DFT results

- C2H5CdN3O5S in P-1, no. 2: r2SCAN+rVV10 effective mass of holes at an angle of 8° to [1−11] 8.6 m₀, effective mass of holes at 20° to the bc-plane normal 25 m₀
- Zr2TiS6 in C2/m: r2SCAN+rVV10 hole effective mass along [10−1] 0.31 m₀, b-axis hole mass mh,b 2.6 m₀, effective mass of holes at an angle of 25° to [101] 2.6 m₀